{"formula": "V4GeC2", "sg": "Cmcm", "xc": "r2SCAN", "Ge-site V_zz [×10²¹ V/m²]": 1.87, "asymmetry parameter of the electric field gradient at Ge": 0.98, "Ge quadrupolar coupling constant C_Q (absolute value) [MHz]": 8.85, "maximum germanium nuclear quadrupole resonance (NQR) frequency [MHz]": 1.36, "C-site V_zz [×10²¹ V/m²]": -0.63, "asymmetry parameter of the electric field gradient at C": 0.40}
{"formula": "barium protactinium zinc phosphide BaPaZnP3", "sg": "P21/m", "xc": "r²SCAN+rVV10", "electron occupation of the 5p subshell per barium atom": 6.0, "occupied Ba 5p band centre relative to the VBM [eV]": -12.74, "electron occupation of the 6d subshell per protactinium atom": 3.0, "electron occupation of the 5f subshell per protactinium atom": 1.6, "occupied Pa 5f band centre relative to the VBM [eV]": -0.76, "electron occupation of the 3d subshell per zinc atom": 10}
{"formula": "Ag2HgGeSe4", "sg": "I-42m", "case": "(001) surface", "xc": "r²SCAN+rVV10", "surface ionization potential (IP) [eV]": 5.29}
{"formula": "CdZn3W4O16", "sg": "P2", "xc": "r2SCAN", "remark": "without LO-TO splitting", "highest Γ-point phonon frequency [cm⁻¹]": 901}
{"formula": "V5Co intermetallic", "sg": "Cmmm", "xc": "r2SCAN", "V/N [Å^3/atom]": 12.7}
{"formula": "Mn5Si3", "sg": "I4/mcm", "xc": "r2SCAN", "magnetization M [μB/atom]": 1.74}
{"formula": "lanthanum manganese palladium phosphide La2MnPd3P4", "sg": "P-4m2", "xc": "r2SCAN", "V/N [Å^3/atom]": 18.1}
{"formula": "Hf3Ba8Sb4O24", "sg": "I4/mmm", "xc": "HSE06", "theoretical E_gap [eV]": 5.21}
{"formula": "magnesium sulfide MgS", "sg": "R3m", "case": "P incorporated on the S sublattice (PS), crystallographic site 3a located at 0, 0, 0.31", "xc": "r²SCAN with HSE06 band edges", "(3+/2+) thermodynamic transition level above the valence band edge [eV]": 0.43, "(3+/2+) thermodynamic transition level below the conduction band edge [eV]": 4.10, "(2+/1+) thermodynamic transition level above the valence band edge [eV]": 0.88, "(2+/1+) thermodynamic transition level below the conduction band edge [eV]": 3.65, "(1+/0) thermodynamic transition level above the valence band edge [eV]": 1.20, "(1+/0) thermodynamic transition level below the conduction band edge [eV]": 3.33}
{"formula": "K4ZnSeS2", "sg": "P-1", "case": "(11-1) surface", "xc": "r2SCAN", "surface energy σ [J/m^2]": 0.27}
{"formula": "C6H4FNO", "sg": "P21", "xc": "DD-PBE0", "theoretical min. direct gap [eV]": 3.060}
{"formula": "VSF3", "sg": "P21/c", "xc": "r²SCAN+U", "44 component of the elastic stiffness tensor in Voigt notation [GPa]": 23.7, "55 component of the elastic stiffness tensor in Voigt notation [GPa]": 23.0, "66 component of the elastic stiffness tensor in Voigt notation [GPa]": 20.6, "15 component of the elastic stiffness tensor in Voigt notation [GPa]": 3.5, "25 component of the elastic stiffness tensor in Voigt notation [GPa]": 7.8, "35 component of the elastic stiffness tensor in Voigt notation [GPa]": -13.1}
{"formula": "magnesium ruthenium fluoride MgRuF6", "sg": "P-31c", "xc": "r²SCAN and HSE06", "optical permittivity ε_opt": 2.43, "ε_0 − ε_∞": 2.76, "optical refractive index": 1.56, "double refraction": 0.015, "reflectance R (hν < E_g)": 0.048, "optical polarizability [Å³ per formula unit]": 7.47}
{"formula": "MgTiIrAl intermetallic", "sg": "F-43m", "case": "B incorporated on the Al sublattice (BAl)", "xc": "r²SCAN with HSE06 band edges", "number of unpaired electrons in the 0 charge state": 0.00, "number of unpaired electrons in the -1 charge state": 1, "number of unpaired electrons in the -2 charge state": 0.00}
{"formula": "BaNi5 intermetallic", "sg": "P6/mmm", "xc": "r2SCAN", "saturation magnetization [T]": 0.32, "spin polarization P at the Fermi energy [%]": -75}
{"formula": "CdBaOPo", "sg": "P63mc", "xc": "PBEsol", "elastic-constant Debye temperature T_D [K]": 172.5}
{"formula": "Ti5Al3 intermetallic", "sg": "Cmmm", "xc": "r2SCAN", "electron occupation of the 3d subshell per titanium atom": 3.0, "Ti 3d-band center vs. E_F (occupied states) [eV]": -1.34, "electron occupation of the 3p subshell per aluminum atom": 2.5, "Al 3p-band center vs. E_F (occupied states) [eV]": -2.88}
{"formula": "SrAuBi intermetallic", "sg": "P-6m2", "xc": "PET-MAD-S 1.6 (machine-learned potential)", "shear modulus (VRH average) [GPa]": 22.23, "polycrystalline Young's modulus (Hill) [GPa]": 57.53, "elastic stiffness c11 [GPa]": 101.2, "elastic stiffness c12 [GPa]": 53.55, "elastic stiffness c13 [GPa]": 20.91, "elastic stiffness c33 [GPa]": 57.33}
{"formula": "AgC2S2O6F6 homobilayer", "xc": "r²SCAN+rVV10", "remark": "this method failed a lab check: normal stiffness", "interlayer normal stiffness [GPa/nm]": 49.3}
{"formula": "La8CoNiPt2", "sg": "P2/m", "xc": "r2SCAN", "absolute local spin moment on Co including SOC [μB]": 0.17, "net μ_spin (SOC) [μB per formula unit]": 0.57}
{"formula": "thortveitite-type In2Si2O7", "case": "uniaxially strained by -0.8% along [010]", "xc": "PBEsol", "theoretical min. direct gap [eV]": 2.908}
{"formula": "trirutile-type TiLi2F6", "case": "(100) plane strained biaxially by +0.8%", "xc": "G0W0+BSE", "binding energy E_b of the lowest-energy direct exciton [eV]": 3.144, "spectral position of the lowest-energy bright exciton [eV]": 6.382, "n at 589 nm including e–h interaction": 1.549}
{"formula": "vanadium tantalum niobium carbide V3Ta2NbC6", "sg": "P4mm", "xc": "HSE12", "D(E) averaged from about 0.4 eV below to about 0.4 eV above E_F [states/eV per atom]": 0.295}
{"formula": "CaSO4·2H2O", "sg": "C2/c", "case": "holes", "xc": "r²SCAN with spin–orbit coupling", "remark": "The holes are so heavy that they may hop rather than move in bands, which the calculation assumes", "maximum PF/τ at 300 K [×10¹⁰ W/(m K² s)]": 8.9, "maximum PF/τ at 600 K [×10¹⁰ W/(m K² s)]": 9.9, "maximum PF/τ at 900 K [×10¹⁰ W/(m K² s)]": 10}
{"formula": "CuBS0.75Se1.25", "sg": "I-42d", "case": "random alloy", "xc": "r2SCAN", "mixing enthalpy ΔH_mix [meV/atom]": 12.4, "regular-solution interaction parameter [eV per shared site]": 0.106, "theoretical density [g/cm³]": 5.18, "volume in excess of the Vegard's law prediction [%]": 0.0}
{"formula": "CHCuN7", "sg": "P212121", "xc": "r²SCAN+rVV10", "44 component of the elastic stiffness tensor in Voigt notation [GPa]": 29.2, "55 component of the elastic stiffness tensor in Voigt notation [GPa]": 17.8, "66 component of the elastic stiffness tensor in Voigt notation [GPa]": 16.0}
{"formula": "Ti3Zn2", "sg": "I4/mmm", "xc": "r2SCAN", "(ρλ)_max (worst transport axis) [×10⁻¹⁶ Ω m²]": 36.6, "degree of spin polarization of the current [%]": -4}
{"formula": "HfCaTeO6", "sg": "P-31c", "xc": "r2SCAN", "Froehlich coupling parameter of the electron polaron": 2.55, "conduction-band polaron binding energy [meV]": 169, "e⁻ polaron eff. mass [m₀]": 1.2, "mean polar LO phonon energy [meV]": 65}
{"formula": "Zn2SeS (001)", "sg": "P-4m2", "case": "terminated by a half layer of Zn over Se, from the bulk band edges", "xc": "r2SCAN", "surface ionization potential (IP) [eV]": 5.64}
{"formula": "A15 AlNb3", "sg": "Pm-3n", "case": "neutral vacant Al site (VAl), Al-rich chemical potentials", "xc": "r2SCAN", "energy of formation [eV]": 4.01}
{"formula": "NbH", "sg": "R-3m", "case": "(01-15) surface", "xc": "r²SCAN+D4", "surface energy σ [J/m^2]": 2.12}
{"formula": "potassium hafnium nitride KHf2N3", "sg": "Cmcm", "xc": "HSE06", "theoretical E_gap [eV]": 1.74}